## monoclinic Na7EuBe8SiO32As7 [C2, no. 5]
DFT-r2SCAN results
conventional cell volume (Z = 2): 1364 Å³
volume per atom: 12.18 Å³

## rhombohedral YMgCN3 [R3m, no. 160]
DFT-r2SCAN results
volume of the conventional unit cell (hexagonal axes): 228.1 Å³
number of atoms in the cell: 18

## rhombohedral HfAs2O7 [R-3, no. 148]
DFT-r2SCAN results
cell volume V (hexagonal axes): 509.1 Å³
number of atoms in the cell: 30
volume per atom: 16.97 Å³

## trigonal Al2Ga2N3P [P3m1, no. 156]
MACE-MPA-0 (machine-learned potential) results
unit cell volume: 104.1 Å³
number of atoms in the cell: 8

## Ba2LaNbO6 [C2/m]
MACE-MPA-0 (machine-learned potential) results
unit cell volume (Z = 2): 333.5 Å³

## triclinic CuHBS3O12 [P-1, no. 2]
r2SCAN+U results
conventional cell volume (36 atoms): 415.1 Å³

## rhombohedral InBPSb [R3m, no. 160]
DFT-PBEsol results
volume of the unit cell (hexagonal axes, Z = 6): 496.7 Å³
volume per atom: 20.70 Å³

## tetragonal Ru4NbHfTi2 [P4/mmm, no. 123]
DFT-HSE06 results
unit cell volume (8 atoms): 121.8 Å³
volume per atom: 15.22 Å³

## MgSnN2 [P3m1]
PET-OMat-S+D3(BJ) (machine-learned potential) results
cell volume V: 56.30 Å³
number of formula units Z: 1

## marcasite CrSb2
SCAN results
conventional cell volume (Z = 2): 137.6 Å³

## triclinic C18H18Cu3N18Na2O6 [P-1, no. 2]
r2SCAN+rVV10 results
cell volume V (Z = 1): 693.5 Å³

## trigonal TiScCu2S4 [P3m1, no. 156]
DFT-r2SCAN results
volume of the conventional unit cell (Z = 1): 140.0 Å³

## monoclinic Mn5MgSSe5 [Cm, no. 8]
DFT-HSE06 results
remark: not the ground state
cell volume (24 atoms): 483.6 Å³

## monoclinic KSeO2F [P21/m, no. 11]
DFT-PBEsol results
cell volume (Z = 2): 183.1 Å³

## hexagonal AlZr2N [P63/mmc, no. 194]
PET-MAD-S 1.6 (machine-learned potential) results
volume of the unit cell: 131.4 Å³
number of formula units Z: 2

## tetragonal LiZrMg2 [P4/mmm, no. 123]
DFT-PBEsol results
cell volume: 83.36 Å³
number of atoms in the cell: 4
volume per atom: 20.84 Å³